Ca3Pd4Sn7 (space group C2/m, #12), Sn-119 Moessbauer spectrometry by r2SCAN -> mean isomer shift δ with respect to CaSnO3 or SnO2 2.07 mm/s